DFT results

| Formula | Space group | Method | Unit cell volume (hexagonal axes, Z = 6) [Å³] |
|---|---|---|---|
| MoSSe | R3m | r2SCAN+D3(BJ) | 344.2 |